BaSrCu₂O₄ (Amm2, orthorhombic) | r2SCAN+U | ΔE_hull 21 meV atom⁻¹ | mass density 5.59 g cm⁻³
KAl(CO3)2 (R-3) | DFT-r2SCAN | ΔE_hull 0.0 meV atom⁻¹ | E_coh 5.76 eV per atom | mass density 2.72 g cm⁻³